First-principles data

| Crystal | Space group | Method | Result |
|---|---|---|---|
| Ge2SSe | Pmc21 | optB88-vdW | cell volume V 191.7 Å³; number of formula units Z 2; volume per atom 23.96 Å³ |
| Ge2SSe3 | C2 | SevenNet-0 (machine-learned potential) | unit-cell volume 680.4 Å³; number of atoms in the cell 24; volume per atom 28.35 Å³ |
| Sn3Rh4Nb4Sb | P-43m | HSE06 hybrid DFT | unit cell volume 231.1 Å³; number of formula units Z 1; volume per atom 19.26 Å³ |
| L21 AlTiPd2 | - | r2SCAN meta-GGA | volume of the conventional unit cell (Z = 4) 239.5 Å³ |
| VAl2O4 | P-3m1 | r²SCAN+U | conventional cell volume 405.3 Å³; number of formula units Z 6 |
| CdRb2O2 | I4/mmm | TM | cell volume 239.8 Å³; number of atoms in the cell 10 |
| Zr4Nb2B3C | C2 | GGA-PBEsol | unit-cell volume (20 atoms) 305.8 Å³; volume per atom 15.29 Å³ |
| Sr2GeSe2S2 | Ama2 | r2SCAN meta-GGA | volume of the conventional unit cell 763.0 Å³; number of atoms in the cell 28; volume per atom 27.25 Å³ |